Calculated properties

Crystal & Symmetry & Theory & Titanium electric field gradient (V$_{zz}$) [×10²¹ V/m²] & Asymmetry parameter of the electric field gradient at Ti & Magnitude of the Ti quadrupole coupling constant [MHz] & Position of the highest-frequency peak in the titanium NQR spectrum [MHz] & Nickel electric field gradient (V$_{zz}$) [×10²¹ V/m²] & Asymmetry parameter of the electric field gradient at Ni \\
\hline
tetragonal GaNiTi$_{2}$ & P4/mmm, no. 123 & r2SCAN & 0.82 & 0.00 & 4.88 & 1.04 & -4.39 & 0.00 \\